With r2SCAN meta-GGA, we obtain for Ti2MnAu (P4/mmm) a magnetic moment per formula unit of 0.00 μB.
With r²SCAN+rVV10, we obtain for L12 Ni3Ge (Pm-3m) a magnetic moment per formula unit of 0.00 μB.
Calculations on Cr3Si (Pm-3n) with r2SCAN meta-GGA yield a magnetic moment per formula unit of 0.00 μB.
Calculations on CaRhAs (Pnma) with r2SCAN meta-GGA yield a magnetic moment per formula unit of 0.00 μB.
Calculations on PtWSe4 (C2/m) with r²SCAN+rVV10 yield a magnetic moment per formula unit of 0.00 μB.
With r2SCAN meta-GGA, we obtain for PrMg5Pt2 (Immm) (remark: 4f moments left out) a magnetic moment per formula unit of 0.00 μB.
With r2SCAN meta-GGA, we obtain for Fe4PtPdNi2 (Pmm2) (remark: another spin order may be lower) a magnetic moment per formula unit of 14.33 μB.
Calculations on LiLu2IrO6 (P21/c) with r2SCAN meta-GGA yield a magnetic moment per formula unit of 0.00 μB.
Calculations on Co3Si (I4/mcm) with HSE06 hybrid DFT yield a magnetic moment per formula unit of 4.79 μB.
With r²SCAN+D4, we obtain for Hg2SiO4 (Fddd) a magnetic moment per formula unit of 0.00 μB.
With r2SCAN meta-GGA, we obtain for T2-V5SiB2 a magnetic moment per formula unit of 0.00 μB.
With BEEF-vdW, we obtain for Co4InO8 (F-43m) a magnetic moment per formula unit of 0.99 μB.
Calculations on RbZr3Ir3Pt2AlAs3 (R3m) with r2SCAN meta-GGA yield a magnetic moment per formula unit of 0.00 μB.
Calculations on IrNi5 (Cm) with DFT (PBEsol) yield a magnetic moment per formula unit of 3.46 μB.
Calculations on NaGaTe2 (P3m1) with r²SCAN+rVV10 yield a magnetic moment per formula unit of 0.00 μB.
With r²SCAN0, we obtain for D022 vanadium trialuminide a magnetic moment per formula unit of 0.00 μB.
With HSE06 hybrid DFT, we obtain for AgNO3 (R-3c) a magnetic moment per formula unit of 0.00 μB.
Calculations on GeMoO5 (Pbcn) with r²SCAN+rVV10 yield a magnetic moment per formula unit of 0.00 μB.
Calculations on LaCo2SbAs (Fmm2) with r²SCAN+rVV10 (remark: another spin order may be lower) yield a magnetic moment per formula unit of 1.90 μB.
Calculations on CaB4O7 (Pmn21) with r2SCAN meta-GGA yield a magnetic moment per formula unit of 0.00 μB.
Calculations on CaNiCuP2 (I-4m2) with r2SCAN meta-GGA yield a magnetic moment per formula unit of 0.00 μB.
With HSE06 hybrid DFT, we obtain for Fe4NiAl5 (P4/mmm) (remark: another spin order may be lower) a magnetic moment per formula unit of 5.36 μB.
Calculations on PtVO4 (I41md) with r2SCAN meta-GGA yield a magnetic moment per formula unit of 0.00 μB.
Calculations on rubidium calcium tribromide (Pnma) with r²SCAN+rVV10 yield a magnetic moment per formula unit of 0.00 μB.
With r2SCAN meta-GGA, we obtain for NbSiO4 (Pnma) a magnetic moment per formula unit of 0.00 μB.
With r²SCANh, we obtain for NdBi3O6 (R3) (remark: 4f moments left out) a magnetic moment per formula unit of 0.00 μB.
Calculations on CuMg2AlSe4 (I-4) with HSE06 hybrid DFT yield a magnetic moment per formula unit of 0.00 μB.
With PBE+U, we obtain for K3LiMn2F8 (P-3m1) (remark: another spin order may be lower) a magnetic moment per formula unit of 10.00 μB.
With r2SCAN meta-GGA, we obtain for Li2WNi3O8 (P63mc) (remark: another spin order may be lower) a magnetic moment per formula unit of 4.00 μB.
With DFT-LDA, we obtain for Hg5MnSe2Te4 (P3m1) (remark: not the ground state) a magnetic moment per formula unit of 4.94 μB.
With r2SCAN meta-GGA, we obtain for CsC9 (C2/m) a magnetic moment per formula unit of 0.00 μB.
With r²SCAN+rVV10, we obtain for U2PS (R-3m) a magnetic moment per formula unit of 5.26 μB.